Computed values

Crystal, Symmetry, Theory, Result
ZnSe, -, mBEEF, volume of the conventional unit cell (Z = 4) 187.8 Å³
ZrSiO4, I41/amd, SCAN+rVV10, volume of the conventional unit cell 260.9 Å³; number of atoms in the cell 24
trigonal InScN₂, P3̄m1, DFT-PBEsol, volume of the conventional unit cell 142.5 Å³; number of atoms in the cell 12
beta-Mo₂ZrO₈, -, DFT-HSE06, volume of the conventional unit cell 576.5 Å³; number of formula units Z 4; volume per atom 13.10 Å³
cubic SnRh₂Sc, Fm3̄m, DFT-PBE, volume of the conventional unit cell 268.5 Å³; number of atoms in the cell 16
hexagonal PbCdSe₂, P6̄m2, r2SCAN+rVV10, volume of the conventional unit cell 276.5 Å³; number of atoms in the cell 8
trigonal Ru₂BaO₆, P3̄1m, DFT-r2SCAN, volume of the conventional unit cell 134.5 Å³; number of atoms in the cell 9; volume per atom 14.94 Å³
tetragonal IrYbGe₃, I4mm, DFT-r2SCAN, volume of the conventional unit cell 190.9 Å³; number of atoms in the cell 10
trigonal W₂N, P3̄1m, optB88-vdW, volume of the conventional unit cell 113.1 Å³; number of atoms in the cell 9
tetragonal GaNiFeNb, I4̄m2, PET-OMat-S (machine-learned potential), volume of the conventional unit cell 106.4 Å³; number of atoms in the cell 8
tetragonal SnIr₂Si₂, I4/mmm, r2SCAN+rVV10, volume of the conventional unit cell (Z = 2) 164.9 Å³
NaLiCr2F8, Immm, PET-OMat-S (machine-learned potential), volume of the conventional unit cell 302.0 Å³; number of formula units Z 2
tetragonal Zn₂GeSiP₄, I4̄, DFT-r2SCAN, volume of the conventional unit cell (16 atoms) 310.4 Å³
monoclinic Rh₃Te₄, C2/m, DFT-PBE, volume of the conventional unit cell (Z = 2) 323.4 Å³
tetragonal Ag₆CaGe₂, P4/mmm, DFT-r2SCAN, volume of the conventional unit cell (9 atoms) 171.7 Å³
monoclinic Ni₂YB₂, C2/c, r2SCAN+rVV10, volume of the conventional unit cell 238.6 Å³; number of formula units Z 4
tetragonal BeNbB, I4₁md, DFT-r2SCAN, volume of the conventional unit cell 120.6 Å³; number of formula units Z 4
cubic CdCaY₄Se₈, F4̄3m, DFT-r2SCAN, volume of the conventional unit cell 1669 Å³; number of atoms in the cell 56
trigonal Ge₅Si, P3̄m1, Tersoff (force field), volume of the conventional unit cell 266.0 Å³; number of formula units Z 2; volume per atom 22.16 Å³
orthorhombic MgBaH₄, Cmcm, DFT-HSE06, volume of the conventional unit cell (24 atoms) 322.6 Å³
monoclinic NbCuO₃, C2/m, r2SCANh, volume of the conventional unit cell (Z = 8) 547.6 Å³; volume per atom 13.69 Å³
tetragonal Pt₄Zr₃As₄, I4̄2m, HISS, volume of the conventional unit cell 448.5 Å³; number of atoms in the cell 22
trigonal ReLiO₄, P31c, r2SCAN+rVV10, volume of the conventional unit cell (Z = 2) 263.9 Å³
orthorhombic GeSiO₄, C222₁, DFT-PBE, volume of the conventional unit cell (24 atoms) 366.3 Å³; volume per atom 15.26 Å³
rhombohedral MoZrSi₂, R3̄m, DFT-r2SCAN, "volume of the conventional unit cell (hexagonal axes, 12 atoms) 208.5 Å³"
Pt4Cu3Ge, I4/mmm, DFT-r2SCAN, volume of the conventional unit cell 219.7 Å³; number of atoms in the cell 16
cubic AlWSrBaO₆, F4̄3m, DFT-r2SCAN, volume of the conventional unit cell 481.3 Å³; number of formula units Z 4; volume per atom 12.03 Å³
Fe2CuNi, P4/mmm, EAM (force field), volume of the conventional unit cell (4 atoms) 46.59 Å³
trigonal Ga₂AlN₃, P3m1, PET-MAD-S 1.6+D3(BJ) (machine-learned potential), volume of the conventional unit cell 131.5 Å³; number of atoms in the cell 12; volume per atom 10.96 Å³
orthorhombic BeO, Pnma, DFT-r2SCAN, volume of the conventional unit cell (Z = 4) 61.36 Å³; volume per atom 7.670 Å³
cubic MoNb, Pm3̄m, DFT-PBEsol, volume of the conventional unit cell (2 atoms) 32.60 Å³
rhombohedral AlIn₃O₆, R3, HSE12s+SOC, volume of the conventional unit cell (hexagonal axes) 338.4 Å³; number of formula units Z 3